At the Boltzmann equation in PET-MAD, on a structure that the potential relaxed and DFT didn't level, BiO2 (C2/c) (temperature: 300) shows an average phonon thermal conductivity at 300 K from Boltzmann transport with an ML potential of 4.52 W/m·K, a κL along the highest-κL direction (BTE, MLIP, 300 K) of 6.03 W/m·K, a lattice thermal conductivity along the least conductive direction at 300 K (BTE, machine-learned potential) of 3.45 W/m·K, a κL,max/κL,min at 300 K (MLIP, BTE) of 1.75, an average isotopically pure lattice thermal conductivity at 300 K (BTE, machine-learning potential) of 4.52 W/m·K and a mode-averaged relative phonon linewidth ⟨Γ/ω⟩ (MLFF + BTE, 300 K) of 2.13 %.

At the r2SCAN+rVV10 level, non-crystalline GeTeSe (atomic ratio Ge:Te:Se = 22:25:53) (remark: a learned potential made the glass) shows a specific mass of 4.59 g/cm3.

At the HSE06+D3 level, LiAlTe2 (I-42d) shows a heat of formation of -0.80 eV per atom.

According to GW (G0W0@r2SCAN), orthorhombic SrYCuSe3 (Cmcm, orthorhombic) has a Z_VBM of 0.74 and a quasi-particle pole strength at the conduction band bottom of 0.79.

At the DFT-r2SCAN level, orthorhombic Ca2Pt2Au (Immm, orthorhombic) shows a width of the energy range where the principal components of Re ε differ in sign of 0.00 eV and a mean imaginary dielectric constant ε₂ due to interband transitions at wavelengths of 800 to 2500 nm of 23.

According to DFT-r2SCAN, Ca3ZrPd4 (P4/mmm) has a bulk modulus B of 72 GPa.

According to DFT-PBEsol, tetragonal Mg2La2Sb2C (I4/mmm, tetragonal) has a heat of formation of -0.68 eV per atom.

According to r2SCAN+rVV10 shifted to the HSE06 gap, monoclinic C6H16I2N2Pd (C2/c, monoclinic) has a theoretical E_onset − Eg of 0.16 eV, an absorption threshold for vertical transitions at α = 10 μm⁻¹ of 3.11 eV, a direct-transition absorption coefficient α(589 nm) of 0.00 per μm and a theoretical maximum power conversion efficiency of a 0.5 μm thick solar cell from direct absorption of 6.4 %.

At the DFT-r2SCAN level, La3Zn4In2 (C2/m) shows a mean net atomic charge of La from Bader analysis of 1.37 e, a mean net atomic charge of Zn from Bader analysis of -0.59 e and a mean net atomic charge of In from Bader analysis of -0.88 e.

According to DFT-r2SCAN, HoNi4B (P6/mmm) has a relative increase in electrical resistivity with temperature at 300 K of 0.38 % per K, an electrical resistivity at 77 K of 2.7 μΩ cm, a 8 nm wire resistivity at 300 K along the best of three axes of 16 μΩ cm, a current-weighted electron mean free path at 300 K of 9.3 nm, a Drude lifetime τD at T = 300 K of 20 fs and an electronic thermal conductivity κe at 300 K estimated using the Wiedemann-Franz law of 40 W/m·K.

At the DD-RSH-CAM level, a scandium self-interstitial in orthorhombic yttrium scandate (Ibca, orthorhombic) (remark: further charges may be stable) shows an ε(+3/+2) − Ev of 5.30 eV, an Ec − ε(+3/+2) of 1.65 eV, an ε(+2/+1) − Ev of 5.57 eV, an Ec − ε(+2/+1) of 1.37 eV, an ε(+1/-1) − Ev of 6.01 eV and an Ec − ε(+1/-1) of 0.93 eV.

According to DFT-r2SCAN, tetragonal GdCoSi3 (I4mm, tetragonal) has a bare conduction-electron plasma energy Ep of 3.48 eV, a lowest bare plasma energy over all polarisations of 2.68 eV, an energy of the lowest plasmon mode of 17.67 eV, a solar absorptance of an opaque sample of 43 %, a T_vis of a 10 nm film of 19 % and a width of the energy range where the principal components of Re ε differ in sign of 0.00 eV.